Calculated properties

monoclinic MoO$_{2}$Br$_{2}$ (Cm) was studied in r2SCAN+rVV10, where its magnetization M equals 0.00 μ_B/atom.
orthorhombic Mn(OH)$_{2}$ (P2$_{1}$2$_{1}$2$_{1}$) was studied in DFT-PBE, where its magnetization M equals 0.00 μ_B/atom.
Within DFT-r2SCAN, Ta5Ge3 (I4/mcm) is found to have a magnetization M of 0.00 μ_B/atom.
elpasolite-type K$_{2}$LiFeF$_{6}$ was studied in r2SCAN+U, where its magnetization M equals 0.00 μ_B/atom.
Within DFT-r2SCAN, rhombohedral RbSrBr$_{3}$ (R-3c) is found to have a magnetization M of 0.00 μ_B/atom.
Within DFT-r2SCAN, tetragonal CaNi$_{2}$P$_{4}$ (I4/mmm) is found to have a magnetization M of 0.00 μ_B/atom.
Within DFT-r2SCAN, tetragonal Ca$_{5}$Ti$_{2}$N$_{10}$ (I4/mmm) is found to have a magnetization M of 0.12 μ_B/atom.
Within DFT-r2SCAN, BiCuCr2O6 (P1) is found to have a magnetization M of 0.40 μ_B/atom.
tetragonal PdTl$_{4}$Pb$_{3}$ (I4/m) was studied in DFT-r2SCAN, where its magnetization M equals 0.00 μ_B/atom.
Within r2SCAN+U, M'-LuTaO$_{4}$ is found to have a magnetization M of 0.00 μ_B/atom.
Within r2SCAN+rVV10, RaHfSeS2 (Ima2) is found to have a magnetization M of 0.00 μ_B/atom.
trigonal BaTaNbO$_{6}$ (P-3) was studied in DFT-PBEsol, where its magnetization M equals 0.00 μ_B/atom.
tetragonal La$_{3}$B$_{12}$O$_{2}$ (I4/mmm) was studied in DFT-PBE, where its magnetization M equals 0.00 μ_B/atom.
Within r2SCAN+rVV10, AgPO3 (P212121) is found to have a magnetization M of 0.00 μ_B/atom.
triclinic Mn$_{3}$Br$_{7}$ (P-1) was studied in r2SCAN+U+rVV10, where its magnetization M equals 0.00 μ_B/atom.
Within r2SCAN+rVV10, orthorhombic BeB$_{2}$O$_{4}$ (Ibam) is found to have a magnetization M of 0.00 μ_B/atom.
hexagonal CaPdIn (P-62m) was studied in DFT-r2SCAN, where its magnetization M equals 0.00 μ_B/atom.
orthorhombic KTcOF$_{3}$ (Cmcm) was studied in DFT-r2SCAN, where its magnetization M equals 0.00 μ_B/atom.
LiRhBeAl (F-43m) was studied in DFT-PBE, where its magnetization M equals 0.00 μ_B/atom.
tetragonal Rb$_{2}$NaCrF$_{5}$ (P4/mmm) was studied in r2SCAN+U+rVV10, where its magnetization M equals 0.00 μ_B/atom.
SrAg2Ge2 (I4/mmm) was studied in DFT-r2SCAN, where its magnetization M equals 0.00 μ_B/atom.
orthorhombic Li$_{2}$Rh$_{3}$B$_{2}$ (Pbam) was studied in r2SCAN+rVV10, where its magnetization M equals 0.00 μ_B/atom.
Within r2SCAN+rVV10, monoclinic Li$_{8}$B$_{2}$N$_{4}$(CN$_{2}$) (C2/m) is found to have a magnetization M of 0.00 μ_B/atom.
ScPtSn (Pnma) was studied in DFT-r2SCAN, where its magnetization M equals 0.00 μ_B/atom.
Within DFT-r2SCAN, monoclinic LiTi$_{2}$V$_{2}$O$_{6}$ (C2/m) is found to have a magnetization M of 0.00 μ_B/atom.
orthorhombic PtAu$_{7}$In$_{2}$ (Cmmm) was studied in DFT-r2SCAN, where its magnetization M equals 0.00 μ_B/atom.
Within r2SCAN+rVV10, Fe2In3Sn3O7 (R3m) is found to have a magnetization M of 0.33 μ_B/atom.
monoclinic FeGa$_{3}$O$_{6}$ (Pm) was studied in DFT-r2SCAN, where its magnetization M equals 0.00 μ_B/atom.
trigonal CdBrCl (P-3m1) was studied in HSEsol, where its magnetization M equals 0.00 μ_B/atom.
cubic GdYH$_{3}$ (Fd-3m) was studied in DFT-r2SCAN (remark: the magnetic order is undecided), where its magnetization M equals 0.00 μ_B/atom.
tetragonal ThOSe (P4/nmm) was studied in r2SCAN+rVV10, where its magnetization M equals 0.00 μ_B/atom.
V2W3C5 (P-6m2) was studied in DFT-r2SCAN, where its magnetization M equals 0.00 μ_B/atom.